Simulation summary

Task: estimate the rVV10 result for ZrTeFI in P1.
Answer: conduction-band effective mass 0.52 m0

Q: What does DFT-r2SCAN give for orthorhombic YP3O9 (yttrium metaphosphate) in C2221, orthorhombic?
A: The conduction-band effective mass is 0.55 m0.

Task: estimate the TPSS result for cubic NaAu3HfTe4 in P-43m, cubic (+3.6% biaxial strain in the (001) plane).
Answer: conduction-band effective mass 0.13 m0

Task: estimate the r²SCAN+rVV10 result for AgIrI4 in C2/m.
Answer: conduction-band effective mass 1.00 m0

Task: estimate the GLLB-SC result for rhombohedral SrCaS2 in R-3m, rhombohedral.
Answer: conduction-band effective mass 0.45 m0

Q: What does DFT-r2SCAN give for monoclinic BaCu8Mg2V6O26 in Pm, monoclinic?
A: The conduction-band effective mass is 22.00 m0.

Task: estimate the r²SCAN+U+rVV10 result for bobjonesite (VO(SO4)·3H2O).
Answer: conduction-band effective mass 38.00 m0

Task: estimate the r²SCAN+SOC result for trigonal CsHgTlCl6 in P312, trigonal.
Answer: conduction-band effective mass 0.97 m0

Q: What does DFT-r2SCAN give for BaGaNbO5 in C2/c?
A: The conduction-band effective mass is 1.30 m0.

Task: estimate the rVV10 result for monoclinic C7H4BrNS in P21, monoclinic (at 4.5 GPa).
Answer: conduction-band effective mass 1.35 m0

Task: estimate the BLYP result for KMnCl3 in P4/mbm (remark: not the ground state).
Answer: conduction-band effective mass 1.64 m0

Q: What does DFT-r2SCAN give for rhombohedral Ba2ZrTiS6 in R-3m, rhombohedral?
A: The conduction-band effective mass is 0.30 m0.

Q: What does M06-SX give for trigonal BeTe (beryllium telluride) in P-3m1, trigonal (remark: doubtful)?
A: The conduction-band effective mass is 0.39 m0.

Task: estimate the TASK result for tetragonal Rb2SBr4 in I4/mmm, tetragonal.
Answer: conduction-band effective mass 1.10 m0

Q: What does r²SCAN+rVV10 give for rhombohedral MgAs2Te4 in R-3m, rhombohedral?
A: The conduction-band effective mass is 0.21 m0.

Q: What does DFT-PBEsol give for tetragonal LuNbO4 (lutetium niobate) in I41/amd, tetragonal?
A: The conduction-band effective mass is 0.99 m0.

Task: estimate the r²SCAN+D4 result for tetragonal Bi3O4I in P4/mmm, tetragonal.
Answer: conduction-band effective mass 0.24 m0

Task: estimate the PBEsol+D3 result for triclinic BaAlGaSiSe6 in P1, triclinic.
Answer: conduction-band effective mass 0.42 m0

Task: estimate the DFT-PBEsol result for cubic Ba2CrNbO6 in Fm-3m, cubic (+1.6% uniaxial strain along [111]) (remark: not the ground state).
Answer: conduction-band effective mass 0.56 m0

Q: What does r²SCAN+rVV10 give for LiTlPm2S4 in Cmcm?
A: The conduction-band effective mass is 0.67 m0.

Task: estimate the r²SCAN+rVV10 result for cubic K3TeF in Pm-3m, cubic.
Answer: conduction-band effective mass 0.31 m0

Q: What does TASK give for trigonal YCuTe2 in P-3m1, trigonal?
A: The conduction-band effective mass is 0.44 m0.

Q: What does EV93 give for orthorhombic BaCdH4F8 in F222, orthorhombic?
A: The conduction-band effective mass is 0.68 m0.

Task: estimate the DFT-r2SCAN result for tetragonal MgCdGe2P4 in I-4, tetragonal (remark: doubtful).
Answer: conduction-band effective mass 0.25 m0

Task: estimate the r²SCAN+rVV10 result for Sr2HfS4 in Pbam.
Answer: conduction-band effective mass 0.62 m0

Q: What does r²SCAN+rVV10, without spin-orbit coupling, over all directions give for monoclinic arsenic triselenide in P21/c, monoclinic?
A: The conduction-band effective mass is 0.84 m0.
Experimentally, As2Se3 (phase not stated) has an electron mass of 0.36 m_e.

Task: estimate the DFT (LDA) result for cubic Rb4H3I in Pm-3m, cubic.
Answer: conduction-band effective mass 0.49 m0

Q: What does PBEsol+D3(BJ) give for RbCaH3 in Pm-3m (+2.4% biaxial strain in the (001) plane, other dimensions held) (remark: doubtful)?
A: The conduction-band effective mass is 0.46 m0.

Task: estimate the DFT-r2SCAN result for triclinic Ag2BiGaSe4 in P-1, triclinic (P-1 order).
Answer: conduction-band effective mass 0.30 m0

Task: estimate the r²SCAN+U result for monoclinic CaFeZrNbO7 in C2/c, monoclinic.
Answer: conduction-band effective mass 17.00 m0

Task: estimate the DFT-r2SCAN result for monoclinic PbTiSiO5 in C2/c, monoclinic.
Answer: conduction-band effective mass 2.30 m0

Q: What does DFT-r2SCAN give for AlNbO4 in C2/m?
A: The conduction-band effective mass is 2.30 m0.